1. Cd3BeS4 (space group I-42m): the study of doping limits (r2SCAN, against HSE06's band edges) upper limit of the Fermi level under n-type doping, measured down from the CBM -0.33 eV, Fermi-level limit for hole doping, measured upward from the top of the valence band 0.08 eV, minimum of the electron and hole doping limits -0.33 eV
2. AlSi29C29N (space group Cm): the study of doping limits (r2SCAN, against HSE06's band edges) upper limit of the Fermi level under n-type doping, measured down from the CBM 0.79 eV, Fermi-level limit for hole doping, measured upward from the top of the valence band 0.75 eV, minimum of the electron and hole doping limits 0.75 eV
3. barium digermanate (BaGe2O5) (space group Cmce): the study of doping limits (r2SCAN, against HSE06's band edges) upper limit of the Fermi level under n-type doping, measured down from the CBM 0.02 eV
4. zinc-blende Ge0.5Si0.5 (space group F-43m): the study of doping limits (r2SCAN, against HSE06's band edges) upper limit of the Fermi level under n-type doping, measured down from the CBM -0.68 eV, Fermi-level limit for hole doping, measured upward from the top of the valence band -1.50 eV
5. scandium sesquitelluride (Sc2Te3) (space group Fddd): the study of doping limits (r2SCAN+rVV10, against HSE06's band edges) upper limit of the Fermi level under n-type doping, measured down from the CBM -0.63 eV, Fermi-level limit for hole doping, measured upward from the top of the valence band -0.33 eV
6. Cu2AuPS4 (space group I-42m): the study of doping limits (r2SCAN, against HSE06's band edges) upper limit of the Fermi level under n-type doping, measured down from the CBM 1.83 eV
7. ordered Mg0.25Zn0.75Te (space group P-43m): the study of doping limits (r2SCAN+rVV10, against HSE06's band edges) upper limit of the Fermi level under n-type doping, measured down from the CBM 0.38 eV, Fermi-level limit for hole doping, measured upward from the top of the valence band -0.28 eV
8. CuHg2GaSe4 (space group I-4): the study of doping limits (r2SCAN+rVV10, against HSE06's band edges) upper limit of the Fermi level under n-type doping, measured down from the CBM -0.25 eV, Fermi-level limit for hole doping, measured upward from the top of the valence band 0.11 eV, larger of the n-type and p-type doping limits 0.11 eV
9. ordered MgIn0.2Al1.8Te4 (space group I-4): the study of doping limits (r2SCAN+rVV10, against HSE06's band edges) upper limit of the Fermi level under n-type doping, measured down from the CBM 0.88 eV, Fermi-level limit for hole doping, measured upward from the top of the valence band 0.93 eV, minimum of the electron and hole doping limits 0.88 eV
10. Cu2HgGeTe2Se2 (space group C2): the study of doping limits (r2SCAN+rVV10, against HSE06's band edges) upper limit of the Fermi level under n-type doping, measured down from the CBM 0.023 eV, Fermi-level limit for hole doping, measured upward from the top of the valence band -0.13 eV